Computed values

tetragonal Ba2LaB18 (P4/mmm, #123) | r2SCAN (remark: metallic, and in good metals electrons carry most of the heat) | bulk-to-shear modulus ratio 1.14 | longitudinal speed of sound 8.85 km s⁻¹ | transverse speed of sound 5.63 km s⁻¹ | average elastic wave velocity v_m 6.19 km s⁻¹ | Debye temp. 835 K | minimum lattice contribution to the thermal conductivity 2.3 W/mK
orthorhombic Ba2CdS3 (Pnma, #62) | r²SCAN+rVV10 | bulk-to-shear modulus ratio 1.82 | longitudinal speed of sound 4.14 km s⁻¹ | transverse speed of sound 2.33 km s⁻¹ | average elastic wave velocity v_m 2.59 km s⁻¹ | Debye temp. 255 K | minimum lattice contribution to the thermal conductivity 0.53 W/mK
trigonal YScCu2Sn2 (P3m1, #156) | r2SCAN (remark: metallic, and in good metals electrons carry most of the heat) | bulk-to-shear modulus ratio 1.48 | longitudinal speed of sound 4.96 km s⁻¹ | transverse speed of sound 2.96 km s⁻¹ | average elastic wave velocity v_m 3.27 km s⁻¹ | Debye temp. 357 K | minimum lattice contribution to the thermal conductivity 0.81 W/mK
tetragonal YBiTe (I4/mmm, #139) | r²SCAN+rVV10 (remark: metallic, and in good metals electrons carry most of the heat) | bulk-to-shear modulus ratio 1.83 | longitudinal speed of sound 3.69 km s⁻¹ | transverse speed of sound 2.08 km s⁻¹ | average elastic wave velocity v_m 2.31 km s⁻¹ | Debye temp. 222 K | minimum lattice contribution to the thermal conductivity 0.46 W/mK
Ba5BiSbO2 (P4/mmm) | r²SCAN+rVV10 | bulk-to-shear modulus ratio 2.51 | longitudinal speed of sound 3.30 km s⁻¹ | transverse speed of sound 1.68 km s⁻¹ | average elastic wave velocity v_m 1.89 km s⁻¹ | Debye temp. 174 K | minimum lattice contribution to the thermal conductivity 0.36 W/mK
tetragonal La2SnGe2 (P4/mbm, #127) | r2SCAN (remark: metallic, and in good metals electrons carry most of the heat) | bulk-to-shear modulus ratio 3.10 | longitudinal speed of sound 3.71 km s⁻¹ | transverse speed of sound 1.76 km s⁻¹ | average elastic wave velocity v_m 1.98 km s⁻¹ | Debye temp. 198 K | minimum lattice contribution to the thermal conductivity 0.45 W/mK
orthorhombic YCo2Al10 (Cmcm, #63) | r2SCAN (remark: metallic, and in good metals electrons carry most of the heat) | bulk-to-shear modulus ratio 1.52 | longitudinal speed of sound 7.40 km s⁻¹ | transverse speed of sound 4.38 km s⁻¹ | average elastic wave velocity v_m 4.85 km s⁻¹ | Debye temp. 582 K | minimum lattice contribution to the thermal conductivity 1.5 W/mK
Sr2YSe3 (P-3m1) | r²SCAN+rVV10 (remark: metallic, and in good metals electrons carry most of the heat) | bulk-to-shear modulus ratio 1.57 | longitudinal speed of sound 4.64 km s⁻¹ | transverse speed of sound 2.73 km s⁻¹ | average elastic wave velocity v_m 3.02 km s⁻¹ | Debye temp. 298 K | minimum lattice contribution to the thermal conductivity 0.62 W/mK
tetragonal Ba2YMn3O8 (P4/mmm, #123) | r²SCAN+U (remark: metallic, and in good metals electrons carry most of the heat) | bulk-to-shear modulus ratio 1.74 | longitudinal speed of sound 6.43 km s⁻¹ | transverse speed of sound 3.66 km s⁻¹ | average elastic wave velocity v_m 4.07 km s⁻¹ | Debye temp. 519 K | minimum lattice contribution to the thermal conductivity 1.4 W/mK
monoclinic Ba6BiSb2P (P2_1/c, #14) | r²SCAN+rVV10 | bulk-to-shear modulus ratio 2.81 | longitudinal speed of sound 2.79 km s⁻¹ | transverse speed of sound 1.37 km s⁻¹ | average elastic wave velocity v_m 1.54 km s⁻¹ | Debye temp. 128 K | minimum lattice contribution to the thermal conductivity 0.24 W/mK
tetragonal SrPtGaAl2 (I4mm, #107) | r2SCAN (remark: metallic, and in good metals electrons carry most of the heat) | bulk-to-shear modulus ratio 1.84 | longitudinal speed of sound 4.62 km s⁻¹ | transverse speed of sound 2.59 km s⁻¹ | average elastic wave velocity v_m 2.89 km s⁻¹ | Debye temp. 315 K | minimum lattice contribution to the thermal conductivity 0.73 W/mK
hexagonal BaNi9P5 (P6_3/mmc, #194) | r2SCAN (remark: metallic, and in good metals electrons carry most of the heat) | bulk-to-shear modulus ratio 2.19 | longitudinal speed of sound 6.27 km s⁻¹ | transverse speed of sound 3.34 km s⁻¹ | average elastic wave velocity v_m 3.73 km s⁻¹ | Debye temp. 472 K | minimum lattice contribution to the thermal conductivity 1.3 W/mK
hexagonal RuZn15 (P-6m2, #187) | r2SCAN (remark: metallic, and in good metals electrons carry most of the heat) | bulk-to-shear modulus ratio 2.48 | longitudinal speed of sound 4.53 km s⁻¹ | transverse speed of sound 2.32 km s⁻¹ | average elastic wave velocity v_m 2.60 km s⁻¹ | Debye temp. 322 K | minimum lattice contribution to the thermal conductivity 0.88 W/mK
Ta2MoTe6 (C2/m) | r²SCAN+rVV10 (remark: metallic, and in good metals electrons carry most of the heat) | bulk-to-shear modulus ratio 1.67 | longitudinal speed of sound 2.83 km s⁻¹ | transverse speed of sound 1.63 km s⁻¹ | average elastic wave velocity v_m 1.81 km s⁻¹ | Debye temp. 180 K | minimum lattice contribution to the thermal conductivity 0.38 W/mK
cubic Th6Cd23 (Fm-3m, #225) | r2SCAN (remark: metallic, and in good metals electrons carry most of the heat) | bulk-to-shear modulus ratio 2.19 | longitudinal speed of sound 3.48 km s⁻¹ | transverse speed of sound 1.85 km s⁻¹ | average elastic wave velocity v_m 2.07 km s⁻¹ | Debye temp. 215 K | minimum lattice contribution to the thermal conductivity 0.48 W/mK
orthorhombic K2CdSn (Cmcm, #63) | r2SCAN | bulk-to-shear modulus ratio 1.70 | longitudinal speed of sound 2.83 km s⁻¹ | transverse speed of sound 1.63 km s⁻¹ | average elastic wave velocity v_m 1.81 km s⁻¹ | Debye temp. 160 K | minimum lattice contribution to the thermal conductivity 0.30 W/mK